According to WC, LaScO3 in R-3 has a conventional cell volume (hexagonal axes) of 424.0 Å³, a number of atoms in the cell of 30 and a volume per atom of 14.13 Å³. According to LDA, Co1 Mo1 N2 in #194 has a conventional cell volume of 73.12 Å³ and a number of formula units Z of 2. At the r²SCAN level, Pd1 Pt3 Sb4 Sr2 in #115 shows a conventional cell volume (Z = 1) of 234.0 Å³ and a volume per atom of 23.40 Å³. According to vdW-DF2, Ga3Al5N7As in P3m1 has a conventional cell volume (Z = 1) of 216.2 Å³ and a volume per atom of 13.51 Å³. At the PBEsol level, Be1 Cu2 S4 Zr1 in #121 shows a conventional cell volume (Z = 2) of 285.8 Å³. At the r²SCAN level, Ru6Cu3Sb8 in P-3m1 shows a conventional cell volume (Z = 1) of 317.7 Å³. According to r2SCAN+rVV10+SOC, Au8 In1 in #139 has a conventional cell volume of 313.7 Å³, a number of formula units Z of 2 and a volume per atom of 17.43 Å³. According to BLYP, Cr2PCl in P-4m2 has a conventional cell volume of 93.30 Å³ and a number of formula units Z of 1. At the WC level, Ge1 Si2 Sn1 in #160 shows a conventional cell volume (hexagonal axes) of 288.0 Å³ and a number of atoms in the cell of 12. According to rSCAN, K1 Sb1 Te2 in #166 has a conventional cell volume (hexagonal axes, 12 atoms) of 429.1 Å³ and a volume per atom of 35.76 Å³. According to r2SCAN+rVV10, ZnIn2S4 in I-4 has a conventional cell volume of 331.1 Å³ and a number of atoms in the cell of 14. According to PBEsol, Mo2C in Pbcn has a conventional cell volume (12 atoms) of 146.3 Å³ and a volume per atom of 12.20 Å³. At the r2SCAN+D4 level, P in #10 shows a conventional cell volume of 80.42 Å³ and a number of atoms in the cell of 4. At the r²SCAN level, O12 Sn1 V6 in #148 shows a conventional cell volume (hexagonal axes) of 569.4 Å³, a number of atoms in the cell of 57 and a volume per atom of 9.990 Å³. At the SevenNet-l3i5 (machine-learned potential) level, Cl5 In1 Mg1 in #71 shows a conventional cell volume of 396.8 Å³, a number of formula units Z of 2 and a volume per atom of 28.34 Å³. According to r²SCAN, B2 Os2 Th1 in #70 has a conventional cell volume (Z = 8) of 606.4 Å³. At the WC level, IrGa in P63/mmc shows a conventional cell volume (Z = 2) of 63.19 Å³. According to r²SCAN, Ge1 Ir8 La4 Si7 in #121 has a conventional cell volume (40 atoms) of 710.0 Å³ and a volume per atom of 17.75 Å³. According to PBEsol, As2 Cu2 Pb1 Sr1 in #164 has a conventional cell volume (Z = 1) of 127.2 Å³. At the PBEsol level, GaAlAs2 in Pmc21 shows a conventional cell volume of 182.4 Å³, a number of formula units Z of 2 and a volume per atom of 22.80 Å³. At the r2SCAN+D4 level, Ta1 Te2 in #164 shows a conventional cell volume of 334.9 Å³ and a number of atoms in the cell of 12. According to r2SCAN+rVV10, Be4 Se5 Zn1 in #36 has a conventional cell volume (Z = 4) of 722.0 Å³. According to GFN1-xTB (tight binding), As1 Ga6 P5 in #25 has a conventional cell volume of 272.9 Å³ and a number of formula units Z of 1. According to PBEsol, Hf2 O6 Pb1 Sr1 in #44 has a conventional cell volume of 271.1 Å³ and a number of atoms in the cell of 20. According to r²SCAN, CaMg2Au in Cmcm has a conventional cell volume (16 atoms) of 381.8 Å³. According to r²SCAN, Ag1 F8 Hg2 Sr1 in #119 has a conventional cell volume of 345.6 Å³ and a number of atoms in the cell of 24. According to r²SCAN, Cd2 Mg1 Se5 Zn2 in #119 has a conventional cell volume (20 atoms) of 515.9 Å³. According to PBE, diamond-cubic Ge has a conventional cell volume of 191.7 Å³ and a number of atoms in the cell of 8. At the optB86b-vdW level, C4 Si1 Sn3 in #215 shows a conventional cell volume of 117.2 Å³ and a number of atoms in the cell of 8. According to HSE06, Br3 Cd1 Cl1 K2 in #8 has a conventional cell volume of 454.3 Å³ and a number of formula units Z of 2. According to r2SCAN+rVV10, Cs3 I9 Sb2 in #164 has a conventional cell volume of 631.8 Å³ and a number of formula units Z of 1. According to PBE, VFeNiB in I-4 has a conventional cell volume of 319.4 Å³ and a number of formula units Z of 8.